| Formula | Symmetry | Functional | Result |
|---|---|---|---|
| Mg2ScCl6 | No. 2 | r2SCAN+rVV10 shifted to the HSE06 gap | static refractive index n(0) 1.91; optical dielectric constant 3.64; long-wavelength birefringence 0.411; optical birefringence at 589 nm 1.811; lowest photon energy with direct absorption coefficient α_dir ≥ 1 μm⁻¹ 1.75 eV |
| strontium hydride | No. 194 | r2SCAN shifted to the HSE06 gap | static refractive index n(0) 2.01; optical dielectric constant 4.04; refractive index at a wavelength of 589 nm 2.09; long-wavelength birefringence 0.068; optical birefringence at 589 nm 0.084; lowest photon energy with direct absorption coefficient α_dir ≥ 1 μm⁻¹ 3.97 eV |
| SrZnCr(PO4)2 | No. 2 | r2SCAN+U shifted to the HSE06 gap | static refractive index n(0) 1.72; optical dielectric constant 2.97; refractive index at a wavelength of 589 nm 1.74; long-wavelength birefringence 0.028; optical birefringence at 589 nm 0.030; V-number 54 |
| Na6PtAs2 | No. 166 | r2SCAN shifted to the HSE06 gap | static refractive index n(0) 2.97; optical dielectric constant 8.82; refractive index at a wavelength of 589 nm 3.08; long-wavelength birefringence 0.778; optical birefringence at 589 nm 0.703; lowest photon energy with direct absorption coefficient α_dir ≥ 1 μm⁻¹ 0.94 eV |
| Cs2TlPu3O12 | No. 12 | r2SCAN shifted to the HSE06 gap | static refractive index n(0) 2.14; optical dielectric constant 4.56; refractive index at a wavelength of 589 nm 2.39; long-wavelength birefringence 0.031; optical birefringence at 589 nm 0.185; lowest photon energy with direct absorption coefficient α_dir ≥ 1 μm⁻¹ 2.20 eV |
| Rb2BaUSe4 | No. 10 | r2SCAN+rVV10 shifted to the HSE06 gap | static refractive index n(0) 2.10; optical dielectric constant 4.41; refractive index at a wavelength of 589 nm 2.20; long-wavelength birefringence 0.140; optical birefringence at 589 nm 0.185; lowest photon energy with direct absorption coefficient α_dir ≥ 1 μm⁻¹ 2.64 eV |
| CeHf2MoO8 | No. 65 | r2SCAN+U shifted to the HSE06 gap | static refractive index n(0) 2.30; optical dielectric constant 5.29; refractive index at a wavelength of 589 nm 3.43; long-wavelength birefringence 0.238; optical birefringence at 589 nm 2.546; lowest photon energy with direct absorption coefficient α_dir ≥ 1 μm⁻¹ 1.96 eV |
| MnFeCl6 | No. 12 | r2SCAN+U+rVV10 shifted to the HSE06 gap | static refractive index n(0) 2.17; optical dielectric constant 4.72; refractive index at a wavelength of 589 nm 2.50; long-wavelength birefringence 0.089; optical birefringence at 589 nm 0.062; lowest photon energy with direct absorption coefficient α_dir ≥ 1 μm⁻¹ 1.92 eV |
| TlPbBr3 | R3c | r2SCAN shifted to the HSE06 gap + SOC | static refractive index n(0) 2.23; optical dielectric constant 4.96; refractive index at a wavelength of 589 nm 2.45; long-wavelength birefringence 0.075; optical birefringence at 589 nm 0.104; lowest photon energy with direct absorption coefficient α_dir ≥ 1 μm⁻¹ 2.26 eV |
| CeNBr | No. 129 | r2SCAN+rVV10 shifted to the HSE06 gap | static refractive index n(0) 2.68; optical dielectric constant 7.18; refractive index at a wavelength of 589 nm 3.14; long-wavelength birefringence 0.217; optical birefringence at 589 nm 0.335; lowest photon energy with direct absorption coefficient α_dir ≥ 1 μm⁻¹ 2.53 eV |
| Nb2RhIrSn2 | Pm | r2SCAN shifted to the HSE06 gap | static refractive index n(0) 4.32; optical dielectric constant 18.7; refractive index at a wavelength of 589 nm 6.07; long-wavelength birefringence 0.001; optical birefringence at 589 nm 0.016; lowest photon energy with direct absorption coefficient α_dir ≥ 1 μm⁻¹ 1.66 eV |
| La2SnI2 | No. 164 | r2SCAN+rVV10 shifted to the HSE06 gap | static refractive index n(0) 3.56; optical dielectric constant 12.7; refractive index at a wavelength of 589 nm 2.35; long-wavelength birefringence 0.906; optical birefringence at 589 nm 1.188; lowest photon energy with direct absorption coefficient α_dir ≥ 1 μm⁻¹ 0.66 eV |